r2SCAN+rVV10 gives CsPb2GaCl8 (No. 2) an electric field gradient V_zz at Ga of 2.24 ×10²¹ V/m², an asymmetry parameter of the electric field gradient at Ga of 0.13, an unsigned quadrupole coupling constant (QCC) of Ga of 9.28 MHz and a highest Ga NQR frequency of 4.65 MHz.
r2SCAN meta-GGA predicts that Sm3Co4Sn13 (No. 223) has an electric field gradient V_zz at Co of 1.23 ×10²¹ V/m², an asymmetry parameter of the electric field gradient at Co of 0.00, an unsigned quadrupole coupling constant (QCC) of Co of 12.5 MHz and a highest Co NQR frequency of 2.67 MHz.
r2SCAN+rVV10 gives K2Ce2PuS6 (No. 12) an electric field gradient V_zz at K of -1.34 ×10²¹ V/m², an asymmetry parameter of the electric field gradient at K of 0.04, an unsigned quadrupole coupling constant (QCC) of K of 1.95 MHz and a highest K NQR frequency of 0.974 MHz.
r2SCAN meta-GGA predicts that RuPt (No. 59) has an electric field gradient V_zz at Ru of 0.41 ×10²¹ V/m² and an unsigned quadrupole coupling constant (QCC) of Ru of 4.51 MHz.